Computed values

- orthorhombic Pb2MnVO6 in Pmm2: PBEsol unit cell volume (10 atoms) 118.8 Å³, volume per atom 11.88 Å³